DFT results

HfSiSe in P4/nmm / the RPA on formation and cohesion (on r2SCAN's orbitals) / E_coh (RPA) 5.43 eV/atom / formation energy in the random phase approximation -1.03 eV/atom